PdAuGa2 [P4/mmm]
functional: WC
density of states within about 0.2 eV of the Fermi energy: 0.278 states/eV per atom

AuCu6Zn [P4/mmm], lattice parameters set to NiCu6Zn values
functional: TPSS
density of states within about 0.2 eV of the Fermi energy: 0.247 states/eV per atom

V3PtB4 [Pmmm], (001) biaxial strain, ε = +3%
functional: DFT (r2SCAN)
density of states within about 0.2 eV of the Fermi energy: 0.693 states/eV per atom
elastic strain energy: 21.25 meV atom⁻¹
⟨σ_∥⟩ (tension positive): 12.33 GPa

AgCu2SiS4 [I-42m]
functional: HSEsol+SOC
density of states within about 0.2 eV of the Fermi energy: 0.616 states/eV per atom

Pt6AuMn [Fm-3m]
functional: hybrid DFT (HSE06)
remark: not the ground state; doubtful
density of states within about 0.2 eV of the Fermi energy: 0.516 states/eV per atom

SrAg2Sn3 [P6/mmm]
functional: hybrid DFT (HSE06)
density of states within about 0.2 eV of the Fermi energy: 0.259 states/eV per atom

Rh4Cu3Ag2 [Imm2]
functional: DFT-PBEsol
density of states within about 0.2 eV of the Fermi energy: 1.249 states/eV per atom

LaAu5 [F-43m]
functional: vdW-DF-C09
density of states within about 0.2 eV of the Fermi energy: 0.486 states/eV per atom
Hill shear modulus: 44.03 GPa
Hill Young's modulus E_H: 120.6 GPa
elastic stiffness constant C11: 207.3 GPa
elastic stiffness constant C12: 126.4 GPa
elastic stiffness constant C44: 46.60 GPa